Calculated properties

A pair made of a substitutional Pt dopant and a substitutional As dopant in diamond cubic Si (Fd-3m, #227) was studied in HSE, where its total magnetisation (charge state +1) equals 0 μB and its total magnetisation (charge state 0) equals 1 μB.

A pair made of a Si-for-Zr substitution and a Nb-for-Zr substitution in monoclinic ZrO2 (P2_1/c, #14) was studied in HSE, where its total magnetisation (charge state +2) equals 1 μB, its total magnetisation (charge state +1) equals 0 μB, its total magnetisation (charge state 0) equals 1 μB, its total magnetisation (charge state -1) equals 2 μB and its total magnetisation (charge state -3) equals 2 μB.

P on N's site next to P on N's site in wurtzite GaN (P63mc) was studied in HSE, where its total magnetisation (charge state +2) equals 0 μB and its total magnetisation (charge state 0) equals 0 μB.